Cd3HgSe4 [Pm-3m] by WC → volume of the conventional unit cell 179.8 Å³, number of atoms in the cell 8
AgGaSi2As2P2 [P-4] by r2SCAN meta-GGA → volume of the conventional unit cell 333.8 Å³, number of formula units Z 2, volume per atom 20.86 Å³